First-principles data

r²SCAN+rVV10 gives Zr2N2Te (#164) a unit cell volume (5 atoms) of 83.20 Å³. r²SCAN gives Au8Sc3Hf3 (#38) a unit cell volume of 532.4 Å³, a number of atoms in the cell of 28 and a volume per atom of 19.01 Å³. OFR2 predicts that Ga4BP4Sb (R3m) has a unit cell volume (hexagonal axes, 30 atoms) of 597.4 Å³ and a volume per atom of 19.91 Å³. HSE gives SnGe2 (#58) a unit cell volume (6 atoms) of 140.0 Å³.